Simulation summary

Compound, Symmetry, System, Theory, Remark, Result
Sr3GeO5, "I4cm, No. 108", -, r2SCAN meta-GGA, -, K/G 1.60; speed of longitudinal sound waves 5.40 km/s; transverse sound velocity 3.15 km/s; average elastic wave velocity vm 3.49 km/s; ΘD 423 K; theoretical minimum κL 1.1 W/(m K)
RhPt3, Cmmm, -, r2SCAN meta-GGA, -, net magnetization 0.38 T; DOS spin polarization at EF -1 %
Ca2Rh3Ga, R-3m, -, r2SCAN meta-GGA, -, net magnetic moment μ 0.00 μB/atom
Sr2CrNbO6, P63/mmc, -, r2SCAN+U, -, compression modulus 159 GPa
Eu3Ag2In9, "Immm, No. 71", -, r2SCAN meta-GGA, -, formation enthalpy -0.45 eV per atom
Sr2ZnIn2, "C2/m, No. 12", -, r2SCAN meta-GGA, -, "CIE L* 78; CIELAB a* (+ red, − green) 3; b* 3; C* (CIELAB color) 4"
Cs3Cu2MnCl9, "P-3m1, No. 164", -, r2SCAN+U+rVV10, -, Vzz at the Cu nucleus 0.05 ×10²¹ V/m²; EFG asymmetry parameter η at the Cu site 0.00; size of the Cu NMR quadrupolar coupling CQ 0.278 MHz; highest zero-field quadrupole resonance frequency of the Cu nuclei 0.139 MHz; Vzz at the Mn nucleus -0.01 ×10²¹ V/m²
Mg6PdIn2, "P-62m, No. 189", -, GGA-PBEsol, -, lowest zone-centre optic mode frequency (negative when imaginary) 47.36 cm-1
NbP2, "C2/m, No. 12", -, r2SCAN meta-GGA, -, average QTAIM charge of Nb 1.45 e; average QTAIM charge of P -0.73 e
Ca4CdAs, P4/mmm, -, GGA-PBEsol, -, compression modulus 32 GPa
Ti4RuRh3, P4/mmm, 99Ru Mössbauer spectrum, r2SCAN meta-GGA, -, δ(Ru) relative to metallic Ru 0.00 mm/s; signed quadrupole coupling constant (QCC) of Ru -0.07 mm/s; Vzz at the Ru nucleus -0.90 ×10²¹ V/m²; EFG asymmetry parameter η at the Ru site 0.00
Ta2AlC/GaN(0001) Schottky junction, -, -, r2SCAN with HSE06 band edges, this method failed its lab check, Ec − EF at the interface 1.08 eV; EF − Ev at the interface 2.07 eV